| Crystal | Space group | Functional | Result |
|---|---|---|---|
| WNi2Ir4Ga | P4/mmm, no. 123 | r²SCAN | cell volume 107.4 Å³; number of formula units Z 1; volume per atom 13.43 Å³ |
| lanthana | P-3m1, no. 164 | PET-MAD-S 1.6 (machine-learned potential) | cell volume 81.48 Å³; number of formula units Z 1; volume per atom 16.30 Å³ |
| LiNb2O4Br3 | Cmm2, no. 35 | r2SCAN+rVV10 | cell volume (20 atoms) 367.4 Å³ |
| YNbFe4 | F-43m, no. 216 | PET-OMat-S (machine-learned potential) | cell volume 347.6 Å³; number of atoms in the cell 24 |
| HfZrAs2S2 | Imm2, no. 44 | MACE-MPA-0 (machine-learned potential) | cell volume (12 atoms) 232.1 Å³ |
| sodium orthoplumbate | P-1, no. 2 | r²SCAN | cell volume (18 atoms) 278.1 Å³ |
| Ba3Fe2O6 | P21/c, no. 14 | r2SCAN+U | cell volume (22 atoms) 414.7 Å³ |
| Mg3Au3Ge | R-3m, no. 166 | r²SCAN | cell volume (hexagonal axes, 21 atoms) 405.8 Å³ |